Computed values

Within DFT (PBEsol), Pd$_3$Cs$_2$S$_4$ (Fmmm) is found to have a volume of the conventional unit cell of 933.5 Å³, a number of formula units Z of 4 and a volume per atom of 25.93 Å³.